DFT results

A neutral Pt vacancy (site 1 of 3) in Ba2Pt5Ga4 (Fmmm) (33-atom cell, from the pure elements) was studied in DFT (r2SCAN), where its formation energy equals 2.00 eV.

B_i^0 in Ti5Nb3C4 (#8) (24 atoms per supercell, pure elements as reference) was studied in DFT (PBEsol), where its formation energy equals -1.05 eV.

Within PET-OMat-S (machine-learned potential), a neutral N-on-P antisite (next to 4 Al) in Ga3Al2N2P3 (I-4m2) (50-atom cell, from the pure elements) is found to have a formation energy of -1.08 eV.

V_Te^0 (site 3 of 3) in BeHg6Te7 (#146) (28 atoms per supercell, pure elements as reference) was studied in DFT (r2SCAN), where its formation energy equals 1.31 eV.

V_Sm^0 in SmZn12 (#139) (in the samarium-rich limit) was studied in DFT (r2SCAN), where its formation energy equals 4.02 eV.

V_Sr^0 in SrNi4Zn8 (#139) (in the strontium-rich limit) was studied in DFT (r2SCAN), where its formation energy equals 1.20 eV.

Within DFT (PBEsol), V_W^0 in Ta3W2Mo4 (#164) (36 atoms per supercell, pure elements as reference) is found to have a formation energy of 4.83 eV.

Within r2SCAN+SOC, V_Ti^0 (site 1 of 2) in ordered Zr0.4Ti0.6N (#71) (50 atoms per supercell, pure elements as reference) (remark: doubtful: it includes the strain energy of another functional's geometry) is found to have a formation energy of 2.34 eV.

Within PET-MAD-S 1.6 (machine-learned potential), Sc_i^0 in Mg2Sc3Hf (#123) (24 atoms per supercell, pure elements as reference) is found to have a formation energy of 2.84 eV.

Ni_Co^0 (next to 5 Si and 3 Ti) in TiCo2NiSi5 (#156) (36 atoms per supercell, pure elements as reference) was studied in r2SCAN-L (remark: doubtful: it includes the strain energy of another functional's geometry), where its formation energy equals 0.02 eV.

Within DFT (r2SCAN), V_Sr^0 in SrGeTeO6 (#149) (in the strontium-rich limit) is found to have a formation energy of 13.13 eV.

A neutral H interstitial in HfTiBr6 (P-31m) (24-atom cell, from the pure elements) was studied in r2SCAN+D3(BJ) (remark: doubtful: the reference from which the result counts may be unsound), where its formation energy equals 0.46 eV.

V_S^0 (next to 1 Al, 2 Cd and 1 Cu) in CuCdAlS3 (#8) (36 atoms per supercell, pure elements as reference) was studied in DFT (PBEsol), where its formation energy equals 2.61 eV.

Within DFT (PBEsol), V_Hf^0 (site 1 of 3) in Hf5Ga2N3 (#166) (40 atoms per supercell, pure elements as reference) is found to have a formation energy of 3.13 eV.

A neutral Ge vacancy in Li4Sr3Ge2N6 (C2/m) (45-atom cell, from the pure elements) was studied in hybrid DFT (HSE06) (remark: doubtful: it includes the strain energy of another functional's geometry), where its formation energy equals 8.05 eV.